First-principles data

[r²SCAN+rVV10] Ga7Se10 [No. 155]: crystal density = 4.97 g/cm³, E_hull (compound itself excluded from the hull) = 2 meV/atom, atomization energy per atom = 3.51 eV/atom
[r2SCAN] NiIr4In5 [P4/mmm]: atomic volume = 16.4 Å³ per atom
[r²SCAN+rVV10 shifted to the HSE06 gap] (NH4)4P4S8·2H2O [No. 55]: n(0) = 2.03, electronic contribution to the dielectric constant = 4.11, real part of the complex refractive index at 589 nm = 2.11, long-wavelength birefringence = 0.115, birefringence at 589 nm = 0.125, Abbe value = 16
[r²SCAN and r²SCAN+rVV10] InPS4 [No. 12]: electronic contribution to the dielectric constant = 5.67, ionic permittivity = 4.65, index of refraction = 2.38, birefringence = 0.407, sub-gap reflectivity R = 0.167, high-frequency polarizability α∞ = 19.9 Å³ per formula unit; vs experiment: InPS4 (I-4): refractive index = 2.4159 (at 643.8 nm, along c)
[r²SCAN+rVV10] cesium lead chloride (100) (Pm-3m) on silicon (100) (Fd-3m): interface separation energy = 0.700 J/m^2, minimum interfacial distance = 2.19 angstrom, interface dipole (ID) = -0.550 eV
[MS0] HfO3 [No. 63], under biaxial strain of -0.5% in the (010) plane (remark: doubtful): direction-averaged hole mass mh (harmonic mean) = 3.371 m0
[r²SCAN+U] CuMg30NiO32 [No. 123]: magnetic polarization J = 0.059 T
[HSE06 + spin-orbit coupling] Cu2CdGeTeS3 [No. 8], p-type transport: Seebeck coefficient S at T = 600 K and doping concentration 1e+18 cm⁻³ = 650 uV/K, Seebeck coefficient S at T = 600 K and doping concentration 1e+19 cm⁻³ = 453 uV/K, Seebeck coefficient S at T = 600 K and doping concentration 1e+20 cm⁻³ = 267 uV/K, Seebeck coefficient S at T = 600 K and doping concentration 1e+21 cm⁻³ = 112 uV/K
[r2SCAN] Y12SnSi4S28 [No. 1]: energy separation ΔE to the next valence band = 0.01 eV
[r²SCAN + spin-orbit coupling] 3R-MoTe2 (remark: The undoped crystal's own electrons and holes change the coefficient by 10 μV/K or more up to 10¹⁹ per cm³ at 900 K, and the second set's often at heavier doping and lower temperature too. Those values hang on the gap, and on giving electrons and holes the same relaxation time. r2SCAN usually makes a gap too narrow. HSE06 gives these bands a gap of 1.18 eV): intrinsic carrier concentration at 600 K = 3.9e+16 cm⁻³, intrinsic carrier concentration at 900 K = 1.6e+18 cm⁻³
[HSE06] HfTa2Ge2 [P4/mbm], +1% uniaxial strain along [110]: electronic DOS in a window of about ±0.2 eV centered on the Fermi energy = 0.184 states/eV per atom
[r²SCAN+rVV10 with HSE06 band edges] magnesium cyanamide (01-12) (R-3m) covered by cobalt (100) (Fm-3m) (remark: this method failed a lab check: a barrier's change between two metals on one substrate): φBn = 2.33 eV, φBp = 2.69 eV
[r²SCAN with hybrid band edges] single-layer tungsten diselenide with an a-Sc2Zr2O7 overlayer (remark: a learned potential made the glass; this method failed its lab check): electron barrier from WSe2 into Sc2Zr2O7 = 1.65 eV, hole barrier from WSe2 into Sc2Zr2O7 = 2.384 eV
[rVV10] C8H7BrO2Ru [P-1], at 2 GPa: computed bandgap = 2.26 eV
[r2SCAN] PbHg2O2(SO4) [No. 2]: electric field gradient Vzz at Pb = 13.1 ×10²¹ V/m², ηQ(Pb) = 0.46, electric field gradient Vzz at S = -0.73 ×10²¹ V/m², ηQ(S) = 0.77, size of the S NMR quadrupolar coupling CQ = 1.22 MHz, highest zero-field quadrupole resonance frequency of the S nuclei = 0.666 MHz
[r2SCAN] Mg5In2 [No. 72]: crystal density = 3.64 g/cm³, E_hull (compound itself excluded from the hull) = -1 meV/atom, atomization energy per atom = 2.03 eV/atom, DOS at the Fermi level = 0.35 per eV per atom
[HSE06] In7AlSb8 [F-43m], (110) surface, ending in In3AlSb4 over In4Sb4, from the bulk band edges: surface EA = 4.30 eV
[r²SCAN, from the Fermi surface] KBaNb2O5F [No. 123]: mean plasma frequency = 3.92 eV
[r2SCAN] pyrite-type MgSe2: isochoric specific heat capacity (298 K) = 0.385 J g⁻¹ K⁻¹
[PET-OMat-S (machine-learned potential)] W3MoCu2Co10 [No. 123]: Hill shear modulus = 114.5 GPa, modulus of elasticity (Hill average) = 295.8 GPa, elastic stiffness coefficient c11 = 424.0 GPa, elastic stiffness coefficient c12 = 84.77 GPa, elastic stiffness coefficient c13 = 195.6 GPa, elastic stiffness coefficient c33 = 334.3 GPa
[r²SCAN+rVV10 with HSE06 band edges] silver indium selenide (101) (I-42d) with a calcium selenide (100) (Fm-3m) overlayer: hole barrier from CaSe into AgInSe2 = -0.0924 eV, electron barrier from AgInSe2 into CaSe = 1.87 eV
[r²SCAN+D3] YCo3B2 [No. 191]: spin magnetic moment of Co = 0.60 Bohr magnetons
[r2SCAN] Sr2PtHfO6 [No. 12] (remark: has imaginary modes): maximum imaginary frequency in the phonon spectrum (given as negative) = -54 cm⁻¹, maximum phonon wavenumber = 836 cm⁻¹
[r²SCAN+rVV10] Sn3TeSe8 [No. 166]: electric field gradient Vzz at Sn = -0.29 ×10²¹ V/m², ηQ(Sn) = 0.73, electric field gradient Vzz at Te = 1.30 ×10²¹ V/m², ηQ(Te) = 0.00